DFT results

1. SbSe2Zr2 (space group R-3m), Mössbauer hyperfine parameters of 121Sb: r2SCAN+rVV10 antimony isomer shift referenced to InSb 1.56 mm/s, quadrupole coupling eQV_zz at the Sb site 2.72 mm/s, EFG Vzz (Sb) -6.20 ×10²¹ V/m², electric field gradient asymmetry η at the antimony nucleus 0.00
2. GdPdSb (space group P63mc), 121Sb Mössbauer spectrum: r²SCAN antimony isomer shift referenced to InSb 1.84 mm/s, quadrupole coupling eQV_zz at the Sb site -2.67 mm/s, EFG Vzz (Sb) 6.09 ×10²¹ V/m², electric field gradient asymmetry η at the antimony nucleus 0.02
3. GdLi3Sb2 (space group P-3m1), Mössbauer hyperfine parameters of 121Sb: r²SCAN antimony isomer shift referenced to InSb 1.67 mm/s, quadrupole coupling eQV_zz at the Sb site -0.45 mm/s, EFG Vzz (Sb) 1.02 ×10²¹ V/m², electric field gradient asymmetry η at the antimony nucleus 0.07
4. Au4In3Sb (space group Pmm2), Mössbauer hyperfine parameters of 121Sb: r²SCAN antimony isomer shift referenced to InSb -2.53 mm/s, quadrupole coupling eQV_zz at the Sb site 2.16 mm/s, EFG Vzz (Sb) -4.94 ×10²¹ V/m², electric field gradient asymmetry η at the antimony nucleus 0.69
5. Bi6O12Sb (space group R-3), Mössbauer hyperfine parameters of 121Sb: r²SCAN antimony isomer shift referenced to InSb 7.83 mm/s, quadrupole coupling eQV_zz at the Sb site -0.76 mm/s, EFG Vzz (Sb) 1.73 ×10²¹ V/m², electric field gradient asymmetry η at the antimony nucleus 0.00
6. SbVW (space group I4/mmm), Mössbauer hyperfine parameters of 121Sb: r2SCAN+rVV10 antimony isomer shift referenced to InSb -1.87 mm/s, quadrupole coupling eQV_zz at the Sb site 6.09 mm/s, EFG Vzz (Sb) -13.9 ×10²¹ V/m², electric field gradient asymmetry η at the antimony nucleus 0.00
7. Ba8Bi3Sb2 (space group Cmmm), 121Sb Mössbauer spectrum: r2SCAN+rVV10 antimony isomer shift referenced to InSb 0.98 mm/s, quadrupole coupling eQV_zz at the Sb site 2.05 mm/s, EFG Vzz (Sb) -4.67 ×10²¹ V/m², electric field gradient asymmetry η at the antimony nucleus 0.32
8. AlPt2SbTi2 (space group I-42d), Mössbauer hyperfine parameters of 121Sb: r²SCAN antimony isomer shift referenced to InSb 2.28 mm/s, quadrupole coupling eQV_zz at the Sb site -0.42 mm/s, EFG Vzz (Sb) 0.95 ×10²¹ V/m², electric field gradient asymmetry η at the antimony nucleus 0.00